Simulation summary

formula  symmetry  system  theory  remark  result
C4Ca2Co3Fe2  Fmmm, no. 69  -  r2SCAN with spin–orbit coupling  -  Fe orbital magnetic moment (spin quantization axis along b) 0.004 μB
Ac2ErRb3Se6  C2/m, no. 12  -  HSE06  4f levels left out  calculated E_gap 3.12 eV
In2Se4Yb  Cccm, no. 66  negative charge carriers (e⁻)  r2SCAN with spin–orbit coupling  The undoped crystal's own electrons and holes change the coefficient by 10 μV/K or more up to 10²⁰ per cm³ at 300 K, up to 10²¹ at 600 K and up to 10²¹ at 900 K, and the second set's often at heavier doping and lower temperature too. Those values hang on the overlap, and on giving electrons and holes the same relaxation time. r2SCAN can close a real gap. HSE06 gives these bands a gap of 0.88 eV  Seebeck coefficient (1e+18 cm⁻³ doping, 900 K) -75 μV K⁻¹; Seebeck coefficient (1e+19 cm⁻³ doping, 900 K) -75 μV K⁻¹; Seebeck coefficient (1e+20 cm⁻³ doping, 900 K) -74 μV K⁻¹; Seebeck coefficient (1e+21 cm⁻³ doping, 900 K) -65 μV K⁻¹
Co4NbSc3  I4/mmm, no. 139  -  r2SCAN  -  R(450 nm) 53 %; R(550 nm) 51 %; R(633 nm) 48 %; R(650 nm) 48 %
Cs2Pt4Zn3  Ibam, no. 72  -  r2SCAN  -  V/N 24.0 Å³ per atom
P0.6Ti0.4O2.3/4H-SiC stack  -  -  dielectric-dependent PBE0  a learned potential made the glass  calculated E_g (insulator) 6.308 eV
CuS8Sc5  F-43m, no. 216  -  HSE06  -  heat of formation -1.92 eV/atom
LiBaHoS3  Cmcm  -  r2SCAN  -  heat of formation -2.26 eV/atom